DFT results

formula	symmetry	functional	result
Mo2PdSi3	Amm2, #38	MS1	unit-cell volume (Z = 2) 167.5 Å³
Au3GeSr	P4/nmm, #129	DFT-PBE	unit-cell volume 228.2 Å³; number of formula units Z 2
AlAs3Ga3P	Pm, #6	DFT-PBEsol	unit-cell volume (8 atoms) 176.6 Å³
Ca7F48Nb8Sn	Cm, #8	DFT (r2SCAN)	unit-cell volume 2412 Å³; number of formula units Z 2
CoO3Zn2	Cm, #8	DFT (LDA)	unit-cell volume (Z = 2) 134.4 Å³
ZnAl2Te4	Pc	hybrid DFT (HSE06)	unit-cell volume 437.6 Å³; number of formula units Z 2
AuInSTe	R3m	DFT (LDA)	unit-cell volume (hexagonal axes, Z = 3) 322.5 Å³
AsHInNa	P63mc, #186	DFT (LDA)	unit-cell volume (Z = 2) 159.4 Å³
Ni	Fm-3m, #225	DFT (r2SCAN)	unit-cell volume (4 atoms) 42.12 Å³
CaS2Y	R-3m, #166	DFT (r2SCAN)	unit-cell volume (hexagonal axes) 262.3 Å³; number of formula units Z 3
Nb4Ti	R-3m, #166	r2SCAN+SOC	unit-cell volume (hexagonal axes, Z = 3) 267.4 Å³; volume per atom 17.83 Å³
AgNbMoAl	P4mm	DFT (r2SCAN)	unit-cell volume (Z = 1) 67.72 Å³